According to r2SCAN+rVV10, SiTe₂ (P2₁/c) has a vibrational entropy (50 K) of 25.8 J/(mol K), a vibrational entropy (100 K) of 53.7 J/(mol K), a vibrational entropy (200 K) of 92.7 J/(mol K), a vibrational entropy (298 K) of 119.1 J/(mol K), a vibrational entropy (600 K) of 168.9 J/(mol K) and a vibrational entropy (1000 K) of 206.7 J/(mol K).
According to r2SCAN meta-GGA, PbTm2S4 (Pnma) has a vibrational entropy (50 K) of 44.8 J/(mol K), a vibrational entropy (100 K) of 103.6 J/(mol K), a vibrational entropy (200 K) of 196.0 J/(mol K), a vibrational entropy (298 K) of 259.0 J/(mol K), a vibrational entropy (600 K) of 377.3 J/(mol K) and a vibrational entropy (1000 K) of 465.5 J/(mol K).